DFT results

Calculations on monoclinic Zr4Zn2O (C2/m) with r2SCAN yield a magnetic moment of 0.00 μB per formula unit. With PBE, we obtain for NiAs-type CrSb (remark: other calculations of this phase find no net moment) a magnetic moment of 2.84 μB per formula unit. Calculations on Sc4ZnGa3 (Pmm2) with r2SCAN yield a magnetic moment per formula unit of 1.4 μB. With r2SCANh, we obtain for monoclinic In8Ga24BiP31 (Cm) a magnetic moment of 0.00 μB per formula unit. With PBEsol, we obtain for orthorhombic CrTiCl5 (Immm) (remark: another spin order may be lower) a net magnetic moment of 5.00 μB/formula unit. With PBEsol, we obtain for trigonal Fe5Si (P-3m1) a net moment of 9.42 μB per formula unit. With r2SCAN+rVV10, we obtain for monoclinic HfO(TeO3) (P21/c) a magnetic moment of 0.00 μB per formula unit. With r2SCAN, we obtain for monoclinic VO (C2/m) a magnetic moment of 0.00 μB per formula unit. With TPSS, we obtain for tetragonal Sr2FeTaO6 (P4/mmm) (remark: other calculations of this phase find no net moment) a total spin moment per formula unit of 3.92 μB. Calculations on La2CuAu2 (P4/mbm) with PBE yield a magnetic moment of 0.00 μB per formula unit. Calculations on tetragonal HfTi2Hg4 (I4mm) with r2SCAN (remark: the magnetic order is undecided) yield a total magnetic moment per formula unit of 0.00 μB. Calculations on tetragonal Pb2TiNbO6 (P4/mmm) with LDA yield a magnetic moment per formula unit of 0.00 μB.